Computed values

Calculations on Pr3Pt3Sb4 in I-43d with r²SCAN yield a closest Pt–Sb contact distance of 2.77 angstrom and a closest Pr–Pt contact distance of 3.06 angstrom.
With GGA-PBEsol, we obtain for the lithium rhenium sulfide Li2ReS3 in #167 an electronic density of states near the Fermi level (within about 0.4 eV) of 0.462 states/eV per atom.
Calculations on the tantalum palladium phosphide TaPd5P in #123 with r²SCAN yield a Ta-site V_zz of 8.05 ×10²¹ V/m², a Ta quadrupolar asymmetry parameter η_Q of 0.00, an absolute value of the nuclear quadrupole coupling constant of tantalum of 617 MHz, a highest Ta NQR frequency of 132 MHz, a P-site V_zz of 4.38 ×10²¹ V/m² and a P quadrupolar asymmetry parameter η_Q of 0.00.
Calculations on the copper gold vanadium telluride CuAu2VTe4 in #111 with HSE yield a calculated E_gap of 0.79 eV.